Simulation summary

sulvanite Cu₃NbTe₄, electrons by r²SCAN + spin-orbit coupling (remark: The undoped crystal's own electrons and holes change the coefficient by 10 μV/K or more up to 10¹⁸ per cm³ at 900 K, and the second set's often at heavier doping and lower temperature too. Those values hang on the gap, and on giving electrons and holes the same relaxation time. r2SCAN usually makes a gap too narrow. HSE06 gives these bands a gap of 1.41 eV) -> Seebeck coefficient at 900 K (doping 1e+18 per cm³) -400 μV/K, Seebeck coefficient at 900 K (doping 1e+19 per cm³) -540 μV/K, Seebeck coefficient at 900 K (doping 1e+20 per cm³) -349 μV/K, Seebeck coefficient at 900 K (doping 1e+21 per cm³) -163 μV/K
MgTiN₂ in Pnma, electrons by HSE06 + spin-orbit coupling -> Seebeck coefficient at 900 K (doping 1e+18 per cm³) -639 μV/K, Seebeck coefficient at 900 K (doping 1e+19 per cm³) -441 μV/K, Seebeck coefficient at 900 K (doping 1e+20 per cm³) -247 μV/K, Seebeck coefficient at 900 K (doping 1e+21 per cm³) -92 μV/K
glaserite-type K₃Na(SeO₄)₂, holes by r²SCAN + spin-orbit coupling (remark: The holes are so heavy that they may hop rather than move in bands, which the calculation assumes) -> Seebeck coefficient at 900 K (doping 1e+18 per cm³) 903 μV/K, Seebeck coefficient at 900 K (doping 1e+19 per cm³) 704 μV/K, Seebeck coefficient at 900 K (doping 1e+20 per cm³) 506 μV/K, Seebeck coefficient at 900 K (doping 1e+21 per cm³) 307 μV/K
MgGaAlTe2Se2 in P1, electrons by r²SCAN + spin-orbit coupling -> Seebeck coefficient at 900 K (doping 1e+18 per cm³) -607 μV/K, Seebeck coefficient at 900 K (doping 1e+19 per cm³) -412 μV/K, Seebeck coefficient at 900 K (doping 1e+20 per cm³) -234 μV/K, Seebeck coefficient at 900 K (doping 1e+21 per cm³) -101 μV/K
GaAl₂P₃ in Cc, holes by HSE06 + spin-orbit coupling -> Seebeck coefficient at 900 K (doping 1e+18 per cm³) 714 μV/K, Seebeck coefficient at 900 K (doping 1e+19 per cm³) 516 μV/K, Seebeck coefficient at 900 K (doping 1e+20 per cm³) 320 μV/K, Seebeck coefficient at 900 K (doping 1e+21 per cm³) 137 μV/K
w-BN in P6₃mc, holes by HSE06 + spin-orbit coupling -> Seebeck coefficient at 900 K (doping 1e+18 per cm³) 686 μV/K, Seebeck coefficient at 900 K (doping 1e+19 per cm³) 488 μV/K, Seebeck coefficient at 900 K (doping 1e+20 per cm³) 293 μV/K, Seebeck coefficient at 900 K (doping 1e+21 per cm³) 125 μV/K
HfZrSeS₅ in Pm, electrons by r²SCAN + spin-orbit coupling (remark: The undoped crystal's own electrons and holes change the coefficient by 10 μV/K or more up to 10¹⁸ per cm³ at 900 K, and the second set's often at heavier doping and lower temperature too. Those values hang on the gap, and on giving electrons and holes the same relaxation time. r2SCAN usually makes a gap too narrow. HSE06 gives these bands a gap of 1.76 eV) -> Seebeck coefficient at 900 K (doping 1e+18 per cm³) -696 μV/K, Seebeck coefficient at 900 K (doping 1e+19 per cm³) -508 μV/K, Seebeck coefficient at 900 K (doping 1e+20 per cm³) -311 μV/K, Seebeck coefficient at 900 K (doping 1e+21 per cm³) -126 μV/K
Bi₃In₃S₈ in R3̄m, electrons by r²SCAN + spin-orbit coupling (remark: The undoped crystal's own electrons and holes change the coefficient by 10 μV/K or more up to 10²⁰ per cm³ at 300 K, up to 10²¹ at 600 K and up to 10²¹ at 900 K, and the second set's often at heavier doping and lower temperature too. Those values hang on the overlap, and on giving electrons and holes the same relaxation time. r2SCAN can close a real gap. HSE06 gives these bands no gap) -> Seebeck coefficient at 900 K (doping 1e+18 per cm³) -6 μV/K, Seebeck coefficient at 900 K (doping 1e+19 per cm³) -6 μV/K, Seebeck coefficient at 900 K (doping 1e+20 per cm³) -5 μV/K, Seebeck coefficient at 900 K (doping 1e+21 per cm³) 0 μV/K
SrPd₃O₄ in Pm3̄n, electrons by r²SCAN + spin-orbit coupling (remark: The undoped crystal's own electrons and holes change the coefficient by 10 μV/K or more up to 10²⁰ per cm³ at 300 K, up to 10²¹ at 600 K and up to 10²¹ at 900 K, and the second set's often at heavier doping and lower temperature too. Those values, of which some even have their sign reversed, hang on the overlap, and on giving electrons and holes the same relaxation time. r2SCAN can close a real gap) -> Seebeck coefficient at 900 K (doping 1e+18 per cm³) 23 μV/K, Seebeck coefficient at 900 K (doping 1e+19 per cm³) 23 μV/K, Seebeck coefficient at 900 K (doping 1e+20 per cm³) 15 μV/K, Seebeck coefficient at 900 K (doping 1e+21 per cm³) -41 μV/K
TlBF₄ in Pnma, holes by HSE06 + spin-orbit coupling (remark: The holes are so heavy that they may hop rather than move in bands, which the calculation assumes) -> Seebeck coefficient at 900 K (doping 1e+18 per cm³) 878 μV/K, Seebeck coefficient at 900 K (doping 1e+19 per cm³) 679 μV/K, Seebeck coefficient at 900 K (doping 1e+20 per cm³) 481 μV/K, Seebeck coefficient at 900 K (doping 1e+21 per cm³) 284 μV/K
CaWON₂ in P1, holes by HSE06 + spin-orbit coupling -> Seebeck coefficient at 900 K (doping 1e+18 per cm³) 705 μV/K, Seebeck coefficient at 900 K (doping 1e+19 per cm³) 506 μV/K, Seebeck coefficient at 900 K (doping 1e+20 per cm³) 309 μV/K, Seebeck coefficient at 900 K (doping 1e+21 per cm³) 117 μV/K
IO₂F in P2₁2₁2₁, electrons by HSE06 + spin-orbit coupling -> Seebeck coefficient at 900 K (doping 1e+18 per cm³) -656 μV/K, Seebeck coefficient at 900 K (doping 1e+19 per cm³) -458 μV/K, Seebeck coefficient at 900 K (doping 1e+20 per cm³) -262 μV/K, Seebeck coefficient at 900 K (doping 1e+21 per cm³) -100 μV/K
Ba₄SrTe₅ in R3̄m, holes by r²SCAN + spin-orbit coupling -> Seebeck coefficient at 900 K (doping 1e+18 per cm³) 626 μV/K, Seebeck coefficient at 900 K (doping 1e+19 per cm³) 429 μV/K, Seebeck coefficient at 900 K (doping 1e+20 per cm³) 239 μV/K, Seebeck coefficient at 900 K (doping 1e+21 per cm³) 111 μV/K
CoPdP in P4/nmm, electrons by r²SCAN + spin-orbit coupling (remark: The undoped crystal's own electrons and holes change the coefficient by 10 μV/K or more up to 10²¹ per cm³ at 300 K, up to 10²¹ at 600 K and up to 10²¹ at 900 K, and the second set's often at heavier doping and lower temperature too. Those values hang on the overlap, and on giving electrons and holes the same relaxation time. r2SCAN can close a real gap. HSE06 gives these bands no gap) -> Seebeck coefficient at 900 K (doping 1e+18 per cm³) -32 μV/K, Seebeck coefficient at 900 K (doping 1e+19 per cm³) -32 μV/K, Seebeck coefficient at 900 K (doping 1e+20 per cm³) -34 μV/K, Seebeck coefficient at 900 K (doping 1e+21 per cm³) -46 μV/K
SrCaAs₂O₇ in P1̄, holes by HSE06 + spin-orbit coupling (remark: The holes are so heavy that they may hop rather than move in bands, which the calculation assumes) -> Seebeck coefficient at 900 K (doping 1e+18 per cm³) 856 μV/K, Seebeck coefficient at 900 K (doping 1e+19 per cm³) 657 μV/K, Seebeck coefficient at 900 K (doping 1e+20 per cm³) 459 μV/K, Seebeck coefficient at 900 K (doping 1e+21 per cm³) 262 μV/K
SrB₁₂H₁₂ in P31c, electrons by HSE06 + spin-orbit coupling -> Seebeck coefficient at 900 K (doping 1e+18 per cm³) -811 μV/K, Seebeck coefficient at 900 K (doping 1e+19 per cm³) -613 μV/K, Seebeck coefficient at 900 K (doping 1e+20 per cm³) -416 μV/K, Seebeck coefficient at 900 K (doping 1e+21 per cm³) -228 μV/K
BaV₂O₆ in C222, holes by r²SCAN + spin-orbit coupling -> Seebeck coefficient at 900 K (doping 1e+18 per cm³) 765 μV/K, Seebeck coefficient at 900 K (doping 1e+19 per cm³) 567 μV/K, Seebeck coefficient at 900 K (doping 1e+20 per cm³) 369 μV/K, Seebeck coefficient at 900 K (doping 1e+21 per cm³) 172 μV/K
YSc₃O₆ in Ia3̄, electrons by r²SCAN + spin-orbit coupling -> Seebeck coefficient at 900 K (doping 1e+18 per cm³) -645 μV/K, Seebeck coefficient at 900 K (doping 1e+19 per cm³) -447 μV/K, Seebeck coefficient at 900 K (doping 1e+20 per cm³) -253 μV/K, Seebeck coefficient at 900 K (doping 1e+21 per cm³) -84 μV/K
Mg4Se3S in Pmn21, holes by HSE06 + spin-orbit coupling -> Seebeck coefficient at 900 K (doping 1e+18 per cm³) 736 μV/K, Seebeck coefficient at 900 K (doping 1e+19 per cm³) 538 μV/K, Seebeck coefficient at 900 K (doping 1e+20 per cm³) 342 μV/K, Seebeck coefficient at 900 K (doping 1e+21 per cm³) 160 μV/K
Ba3Sc4O9 in R-3m, electrons by r²SCAN + spin-orbit coupling -> Seebeck coefficient at 900 K (doping 1e+18 per cm³) -779 μV/K, Seebeck coefficient at 900 K (doping 1e+19 per cm³) -581 μV/K, Seebeck coefficient at 900 K (doping 1e+20 per cm³) -382 μV/K, Seebeck coefficient at 900 K (doping 1e+21 per cm³) -183 μV/K
Cu₂ScGaO₄ in P3̄m1, electrons by HSE06 + spin-orbit coupling -> Seebeck coefficient at 900 K (doping 1e+18 per cm³) -548 μV/K, Seebeck coefficient at 900 K (doping 1e+19 per cm³) -351 μV/K, Seebeck coefficient at 900 K (doping 1e+20 per cm³) -166 μV/K
CaSn₂O₄ in Imma, electrons by HSE06 + spin-orbit coupling -> Seebeck coefficient at 900 K (doping 1e+18 per cm³) -662 μV/K, Seebeck coefficient at 900 K (doping 1e+19 per cm³) -465 μV/K, Seebeck coefficient at 900 K (doping 1e+20 per cm³) -277 μV/K, Seebeck coefficient at 900 K (doping 1e+21 per cm³) -111 μV/K
Cu₂Ga₂TeSe₃ in C2, holes by r²SCAN + spin-orbit coupling (remark: The undoped crystal's own electrons and holes change the coefficient by 10 μV/K or more up to 10¹⁸ per cm³ at 600 K and up to 10¹⁹ at 900 K, and the second set's often at heavier doping and lower temperature too. Those values, of which some even have their sign reversed, hang on the gap, and on giving electrons and holes the same relaxation time. r2SCAN usually makes a gap too narrow. HSE06 gives these bands a gap of 1.22 eV) -> Seebeck coefficient at 900 K (doping 1e+18 per cm³) -84 μV/K, Seebeck coefficient at 900 K (doping 1e+19 per cm³) 438 μV/K, Seebeck coefficient at 900 K (doping 1e+20 per cm³) 304 μV/K, Seebeck coefficient at 900 K (doping 1e+21 per cm³) 148 μV/K
chalcopyrite CuAlS₂, holes by r²SCAN + spin-orbit coupling -> Seebeck coefficient at 900 K (doping 1e+18 per cm³) 809 μV/K, Seebeck coefficient at 900 K (doping 1e+19 per cm³) 610 μV/K, Seebeck coefficient at 900 K (doping 1e+20 per cm³) 414 μV/K, Seebeck coefficient at 900 K (doping 1e+21 per cm³) 232 μV/K